Formula	Symmetry	Method	Energy above hull [meV/atom]	Cohesive energy [eV/atom]	Density [g/cm³]	Formation energy with spin-orbit coupling [eV/atom]
BaBiSe3	P212121	r2SCAN+rVV10	0.0	3.80	6.40	-1.178